| Formula | Symmetry | Functional | Unit cell volume [Å³] | Number of formula units Z | Volume per atom [Å³] |
|---|---|---|---|---|---|
| orthorhombic K3BaMgSn | Cmcm | DFT-r2SCAN | 1339 | 4 | 55.78 |